Calculated properties

- KCd2IO6 [R3]: r2SCAN shifted to the HSE06 gap refractive index n (λ → ∞) 1.87, high-frequency dielectric constant ε∞ 3.51, index of refraction at 589 nm 1.92, static electronic birefringence 0.025, birefringence value (Δn) at λ = 589 nm 0.027, Vd 27
- BaSbS2F [P-1]: r2SCAN+rVV10 shifted to the HSE06 gap refractive index n (λ → ∞) 2.34, high-frequency dielectric constant ε∞ 5.46, index of refraction at 589 nm 2.53, static electronic birefringence 0.230, birefringence value (Δn) at λ = 589 nm 0.339, energy at which direct absorption first reaches 1 per micrometre 2.67 eV
- type-II clathrate Si [Fd-3m]: r2SCAN shifted to the HSE06 gap refractive index n (λ → ∞) 3.03, high-frequency dielectric constant ε∞ 9.19, index of refraction at 589 nm 3.39, energy at which direct absorption first reaches 1 per micrometre 2.58 eV, calculated offset of the absorption onset above the band gap 0.59 eV, energy at which direct absorption first reaches 10 per micrometre 3.01 eV; vs experiment: Si (diamond, Fd-3m): refractive index = 3.4 (300 K), electronic permittivity = 11.9 (298 K)
- LiCl2 [P-1]: r2SCAN+rVV10 shifted to the HSE06 gap refractive index n (λ → ∞) 1.82, high-frequency dielectric constant ε∞ 3.32, index of refraction at 589 nm 1.88, static electronic birefringence 0.604, birefringence value (Δn) at λ = 589 nm 0.713, energy at which direct absorption first reaches 1 per micrometre 4.15 eV
- Cs3KAg2F9 [P-3m1]: r2SCAN shifted to the HSE06 gap refractive index n (λ → ∞) 2.52, high-frequency dielectric constant ε∞ 6.35, index of refraction at 589 nm 2.34, static electronic birefringence 0.835, birefringence value (Δn) at λ = 589 nm 3.501, energy at which direct absorption first reaches 1 per micrometre 1.10 eV
- LiBe2AsH2 [P21/m]: r2SCAN shifted to the HSE06 gap refractive index n (λ → ∞) 2.26, high-frequency dielectric constant ε∞ 5.09, index of refraction at 589 nm 2.37, static electronic birefringence 0.190, birefringence value (Δn) at λ = 589 nm 0.239, Vd 16
- hexagonal perovskite Ba8CoNb6O24: r2SCAN+U shifted to the HSE06 gap refractive index n (λ → ∞) 2.16, high-frequency dielectric constant ε∞ 4.66, index of refraction at 589 nm 2.22, static electronic birefringence 0.070, birefringence value (Δn) at λ = 589 nm 0.076, Vd 24
- GeSbSe [C2/m]: r2SCAN+rVV10 shifted to the HSE06 gap refractive index n (λ → ∞) 3.59, high-frequency dielectric constant ε∞ 12.9, index of refraction at 589 nm 4.07, static electronic birefringence 0.490, birefringence value (Δn) at λ = 589 nm 0.658, energy at which direct absorption first reaches 1 per micrometre 1.16 eV
- Tl3Ce2YS6 [C2/m]: r2SCAN+rVV10 shifted to the HSE06 gap refractive index n (λ → ∞) 2.35, high-frequency dielectric constant ε∞ 5.53, index of refraction at 589 nm 2.45, static electronic birefringence 0.020, birefringence value (Δn) at λ = 589 nm 0.019, energy at which direct absorption first reaches 1 per micrometre 2.76 eV
- W3TeO12 [P1]: r2SCAN shifted to the HSE06 gap refractive index n (λ → ∞) 2.25, high-frequency dielectric constant ε∞ 5.08, index of refraction at 589 nm 2.35, static electronic birefringence 0.043, birefringence value (Δn) at λ = 589 nm 0.046, Vd 19
- (C12H10O4N2)Cl2 [C2]: r2SCAN+rVV10 shifted to the HSE06 gap refractive index n (λ → ∞) 1.78, high-frequency dielectric constant ε∞ 3.16, index of refraction at 589 nm 1.83, static electronic birefringence 0.286, birefringence value (Δn) at λ = 589 nm 0.314, Vd 21
- C4H20Cl4CoN2O4 [P-1]: r2SCAN+U+rVV10 shifted to the HSE06 gap refractive index n (λ → ∞) 1.61, high-frequency dielectric constant ε∞ 2.60, index of refraction at 589 nm 1.63, static electronic birefringence 0.047, birefringence value (Δn) at λ = 589 nm 0.048, Vd 57
- Cs2Sb4S7 [P21/c]: r2SCAN+rVV10 shifted to the HSE06 gap refractive index n (λ → ∞) 2.59, high-frequency dielectric constant ε∞ 6.73, index of refraction at 589 nm 2.93, static electronic birefringence 0.365, birefringence value (Δn) at λ = 589 nm 0.561, energy at which direct absorption first reaches 1 per micrometre 2.49 eV
- C13H10O4S2 [P21/m]: r2SCAN+rVV10 shifted to the HSE06 gap refractive index n (λ → ∞) 1.89, high-frequency dielectric constant ε∞ 3.56, index of refraction at 589 nm 1.99, static electronic birefringence 0.540, birefringence value (Δn) at λ = 589 nm 0.726, energy at which direct absorption first reaches 1 per micrometre 3.06 eV
- Cs3Mg2PaS6 [C2/m]: r2SCAN+rVV10 shifted to the HSE06 gap refractive index n (λ → ∞) 2.17, high-frequency dielectric constant ε∞ 4.72, index of refraction at 589 nm 2.27, static electronic birefringence 0.037, birefringence value (Δn) at λ = 589 nm 0.055, Vd 16
- HoZnAsO [P4/nmm]: r2SCAN shifted to the HSE06 gap refractive index n (λ → ∞) 3.03, high-frequency dielectric constant ε∞ 9.18, index of refraction at 589 nm 3.41, static electronic birefringence 0.169, birefringence value (Δn) at λ = 589 nm 0.334, energy at which direct absorption first reaches 1 per micrometre 2.41 eV
- ZrPN3 [C2/c]: r2SCAN shifted to the HSE06 gap refractive index n (λ → ∞) 2.46, high-frequency dielectric constant ε∞ 6.06, index of refraction at 589 nm 2.56, static electronic birefringence 0.172, birefringence value (Δn) at λ = 589 nm 0.199, Vd 20
- KNa4GaO4 [Pbca]: r2SCAN shifted to the HSE06 gap refractive index n (λ → ∞) 1.64, high-frequency dielectric constant ε∞ 2.68, index of refraction at 589 nm 1.67, static electronic birefringence 0.017, birefringence value (Δn) at λ = 589 nm 0.020, Vd 26
- Sr3SF3 [R-3]: r2SCAN shifted to the HSE06 gap refractive index n (λ → ∞) 2.05, high-frequency dielectric constant ε∞ 4.19, static electronic birefringence 0.129, birefringence value (Δn) at λ = 589 nm 1.051, energy at which direct absorption first reaches 1 per micrometre 1.81 eV
- CrNbO4 [P2/c]: r2SCAN+U shifted to the HSE06 gap refractive index n (λ → ∞) 2.31, high-frequency dielectric constant ε∞ 5.33, index of refraction at 589 nm 2.39, static electronic birefringence 0.106, birefringence value (Δn) at λ = 589 nm 0.117, Vd 22
- Fr2CuAsCl6 [Fm-3m]: r2SCAN+rVV10 shifted to the HSE06 gap refractive index n (λ → ∞) 2.36, high-frequency dielectric constant ε∞ 5.59, index of refraction at 589 nm 2.68, energy at which direct absorption first reaches 1 per micrometre 2.77 eV, calculated offset of the absorption onset above the band gap 1.23 eV, energy at which direct absorption first reaches 10 per micrometre 2.79 eV
- Tl2MoO2F4 [Ama2]: r2SCAN shifted to the HSE06 gap refractive index n (λ → ∞) 1.95, high-frequency dielectric constant ε∞ 3.80, index of refraction at 589 nm 2.01, static electronic birefringence 0.213, birefringence value (Δn) at λ = 589 nm 0.243, Vd 24
- C16H8F6O2 [P21/c]: r2SCAN+rVV10 shifted to the HSE06 gap refractive index n (λ → ∞) 1.83, high-frequency dielectric constant ε∞ 3.35, index of refraction at 589 nm 1.93, static electronic birefringence 0.264, birefringence value (Δn) at λ = 589 nm 0.333, Vd 9.0
- NaFeBr3 [Ama2]: r2SCAN+U+rVV10 shifted to the HSE06 gap refractive index n (λ → ∞) 1.75, high-frequency dielectric constant ε∞ 3.05, index of refraction at 589 nm 1.79, static electronic birefringence 0.035, birefringence value (Δn) at λ = 589 nm 0.040, Vd 28
- Pr2O2Te [I4/mmm]: r2SCAN shifted to the HSE06 gap refractive index n (λ → ∞) 2.48, high-frequency dielectric constant ε∞ 6.13, index of refraction at 589 nm 2.65, static electronic birefringence 0.188, birefringence value (Δn) at λ = 589 nm 0.272, energy at which direct absorption first reaches 1 per micrometre 2.96 eV
- AgMn6(P3O10)(P2O7)2 [P21/m]: r2SCAN+U shifted to the HSE06 gap refractive index n (λ → ∞) 1.69, high-frequency dielectric constant ε∞ 2.85, index of refraction at 589 nm 1.70, static electronic birefringence 0.016, birefringence value (Δn) at λ = 589 nm 0.017, Vd 64
- Rb3ErAc2Se6 [C2/m]: r2SCAN+rVV10 shifted to the HSE06 gap refractive index n (λ → ∞) 2.19, high-frequency dielectric constant ε∞ 4.78, index of refraction at 589 nm 2.31, static electronic birefringence 0.097, birefringence value (Δn) at λ = 589 nm 0.129, Vd 13
- RbKVSe2S [C2/m]: r2SCAN+rVV10 shifted to the HSE06 gap refractive index n (λ → ∞) 2.18, high-frequency dielectric constant ε∞ 4.74, index of refraction at 589 nm 2.43, static electronic birefringence 0.332, birefringence value (Δn) at λ = 589 nm 0.606, energy at which direct absorption first reaches 1 per micrometre 2.14 eV
- Mg3FeO4 [P21/m]: r2SCAN+U shifted to the HSE06 gap refractive index n (λ → ∞) 1.82, high-frequency dielectric constant ε∞ 3.31, index of refraction at 589 nm 1.85, static electronic birefringence 0.015, birefringence value (Δn) at λ = 589 nm 0.017, Vd 38
- B17H17S2 [P-1]: r2SCAN+rVV10 shifted to the HSE06 gap refractive index n (λ → ∞) 1.94, high-frequency dielectric constant ε∞ 3.77, index of refraction at 589 nm 2.00, static electronic birefringence 0.098, birefringence value (Δn) at λ = 589 nm 0.127, Vd 24
- SrMnSi4O10 [P4/ncc]: r2SCAN+U shifted to the HSE06 gap refractive index n (λ → ∞) 1.58, high-frequency dielectric constant ε∞ 2.50, index of refraction at 589 nm 1.59, static electronic birefringence 0.006, birefringence value (Δn) at λ = 589 nm 0.007, Vd 66
- Sr2MnTaO6 [I4/mmm]: r2SCAN+U shifted to the HSE06 gap refractive index n (λ → ∞) 2.06, high-frequency dielectric constant ε∞ 4.24, index of refraction at 589 nm 2.12